Compound, Space group, Theory, Remark, Result
Ag2HgSiSeS3, Cm, r2SCAN, signs depend on the cell's orientation, piezoelectric stress coefficient e31 0.13 C/m²; piezoelectric stress coefficient e32 0.00 C/m²; piezoelectric stress coefficient e33 0.05 C/m²; piezoelectric stress coefficient e35 0.02 C/m²
Sr6AlMo3O14, C2, r²SCAN+U and HSE06, signs depend on the cell's orientation, piezoelectric stress coefficient e14 0.12 C/m²; piezoelectric stress coefficient e16 0.02 C/m²; piezoelectric stress coefficient e21 -0.10 C/m²; piezoelectric stress coefficient e22 -0.18 C/m²; piezoelectric stress coefficient e23 -0.06 C/m²; piezoelectric stress coefficient e25 0.05 C/m²
BaCaMgSb2, Cmc21, r²SCAN+rVV10 and r²SCAN, signs depend on the cell's orientation, piezoelectric stress coefficient e15 0.08 C/m²; piezoelectric stress coefficient e24 0.21 C/m²; piezoelectric stress coefficient e31 -0.09 C/m²; piezoelectric stress coefficient e32 0.41 C/m²; piezoelectric stress coefficient e33 -0.23 C/m²
SiO2, Cc, r2SCAN, signs depend on the cell's orientation, piezoelectric stress coefficient e31 -0.01 C/m²; piezoelectric stress coefficient e32 0.05 C/m²; piezoelectric stress coefficient e33 0.00 C/m²; piezoelectric stress coefficient e35 -0.05 C/m²
Bi2O2(SO3), P1, r2SCAN, signs depend on the cell's orientation, piezoelectric stress coefficient e31 -0.46 C/m²; piezoelectric stress coefficient e32 0.57 C/m²; piezoelectric stress coefficient e33 -1.07 C/m²; piezoelectric stress coefficient e34 0.56 C/m²; piezoelectric stress coefficient e35 -0.55 C/m²; piezoelectric stress coefficient e36 0.12 C/m²
InTaO4, Pnc2, r2SCAN, signs depend on the cell's orientation, piezoelectric stress coefficient e15 0.48 C/m²; piezoelectric stress coefficient e24 2.01 C/m²; piezoelectric stress coefficient e31 -0.02 C/m²; piezoelectric stress coefficient e32 0.47 C/m²; piezoelectric stress coefficient e33 1.29 C/m²
Y2Cu2O2TeSe, P4mm, r2SCAN, signs depend on the cell's orientation, piezoelectric stress coefficient e15 0.15 C/m²; piezoelectric stress coefficient e31 0.04 C/m²; piezoelectric stress coefficient e33 0.21 C/m²
ordered Hg0.125Cd0.875Te, F-43m, r²SCAN+rVV10 and r²SCAN, signs depend on the cell's orientation, piezoelectric stress coefficient e14 -0.09 C/m²
Ag3PO4, R3c, r2SCAN, signs depend on the cell's orientation, piezoelectric stress coefficient e15 0.04 C/m²; piezoelectric stress coefficient e22 0.39 C/m²; piezoelectric stress coefficient e31 0.38 C/m²; piezoelectric stress coefficient e33 0.45 C/m²
AgB3O5, Pna21, r2SCAN, signs depend on the cell's orientation, piezoelectric stress coefficient e15 0.01 C/m²; piezoelectric stress coefficient e24 0.14 C/m²; piezoelectric stress coefficient e31 -0.24 C/m²; piezoelectric stress coefficient e32 0.52 C/m²; piezoelectric stress coefficient e33 -0.25 C/m²
BaCa3Si10O6N12, P1, r2SCAN, signs depend on the cell's orientation, piezoelectric stress coefficient e11 0.08 C/m²; piezoelectric stress coefficient e12 0.75 C/m²; piezoelectric stress coefficient e13 0.01 C/m²; piezoelectric stress coefficient e14 -1.37 C/m²; piezoelectric stress coefficient e15 -0.02 C/m²; piezoelectric stress coefficient e16 -0.07 C/m²
AgZn2AlO4, I-42m, r2SCAN, signs depend on the cell's orientation, piezoelectric stress coefficient e14 -0.56 C/m²; piezoelectric stress coefficient e36 -0.64 C/m²